| compound | symmetry | functional | unit cell volume [Å³] | number of formula units Z |
|---|---|---|---|---|
| CdZn₄S₂Se₃ | Imm2 | Stillinger-Weber (force field) | 452.5 | 2 |